Compound	Space group	Functional	net magnetic moment μ [μB/atom]
Li4AlCrO6	#5	r2SCAN+U	0.1
HfTi2Ge	#63	r²SCAN	0.0